Computed values

We ran r2SCAN+rVV10 on the Ti2AlN(10-10)/GaSb(110) interface (remark: this method failed a lab check: work of separation) and found that its interface separation energy is 1.11 J/m^2.

When NaAlPo2 (I-42d) is calculated with hybrid DFT (HSE06), the calculated band gap E_g is 1.7 eV.

When substitutional yttrium on the zirconium site (Y_Zr) in glassy ZrSiO4 (site-averaged) is calculated with hybrid DFT (HSE06) (remark: this method missed its lab check; a learned potential made the glass), the ε_vert(0→-1) − E_VBM is 2.82 eV and the vertical charge transition level below the CBM, charge 0 to -1 is 2.74 eV.

We ran Boltzmann equation in the hybrid HSE06 on chalcopyrite AgAlTe2 (temperature: 300) and found that its average κ_L at room temperature (HSE06, BTE) is 1.96 W/mK, its κ_L along the lowest-κ direction at room temperature (HSE06, BTE) is 1.89 W/mK, its max/min LTC anisotropy at room temperature (DFT-HSE06 + BTE) is 1.06 and its mean ratio of phonon linewidth to phonon frequency at room temperature from the Boltzmann equation with HSE06 force constants is 2.22 %.

We ran DFT (r2SCAN) on RuIr3Ga4 (I4/mmm, no. 139) and found that its d_NN(Ir–Ga) is 2.59 Å and its d_NN(Ru–Ga) is 2.59 Å.

When the (101) face of Mg4NiO5 (C2/m, no. 12) (Mg4NiO5-terminated, with Mg4NiO5 beneath, from the bulk band edges) is calculated with r2SCAN+U, the surface electron affinity is 1.0 eV.

We ran r2SCAN shifted to the HSE06 gap on Ta2Ni3S8 (Pbam, no. 55) and found that its calculated excess of the optical onset over the energy gap is 0.16 eV, its direct optical absorption onset E_onset at 10 μm⁻¹ is 1.45 eV, its α_direct at λ = 589 nm is 35 per μm and its photovoltaic efficiency limit of a 0.5 μm film from direct optical transitions is 27.1 %.

We ran r2SCAN+U on the (11-1) face of Ge2MoO6 (C2/c, no. 15) and found that its E_vac − E_VBM is 6.5 eV.